Mg6SSe5 (space group C2/m)
functional: GAM
conventional cell volume: 501.8 Å³
number of atoms in the cell: 24
volume per atom: 20.91 Å³

Al2 Pt1 Rh1 (space group Pmmm, no. 47)
functional: MACE-MPA-0 (machine-learned potential)
unit cell volume (Z = 1): 56.54 Å³

CdHgZn2Se4 (space group P-42m)
functional: DFT (r2SCAN)
unit cell volume (8 atoms): 206.2 Å³

In2 Pt1 (space group I4/mcm, no. 140)
functional: SCAN+rVV10
volume of the conventional unit cell: 237.1 Å³
number of formula units Z: 4

Cl1 Mo1 Na3 O4 (space group P4/nmm, no. 129)
functional: SCAN
volume of the unit cell (18 atoms): 288.5 Å³

IrPtCuAl (space group F-43m)
functional: SCAN
unit cell volume (16 atoms): 207.9 Å³

Al24 In7 P32 Sc1 (space group P-43m, no. 215)
functional: r2SCANh
unit-cell volume: 1385 Å³
number of formula units Z: 1

Hf2 N5 Ti2 Zr1 (space group C2/m, no. 12)
functional: DFT (PBEsol)
unit cell volume: 214.8 Å³
number of formula units Z: 2
volume per atom: 10.74 Å³

Ga2ZnGeN4 (space group I-4)
functional: AM05
cell volume V (16 atoms): 182.4 Å³
volume per atom: 11.40 Å³

TbAgTe2 (space group P-421m)
functional: PET-OMat-S (machine-learned potential)
remark: not the ground state
volume of the unit cell (8 atoms): 240.5 Å³

Mg1 Se3 Si1 (space group R-3, no. 148)
functional: DFT (PBEsol)
unit-cell volume (hexagonal axes, 30 atoms): 629.9 Å³

O16 Re1 Sn11 Sr4 (space group P1, no. 1)
functional: DFT (r2SCAN)
unit cell volume: 592.3 Å³
number of formula units Z: 1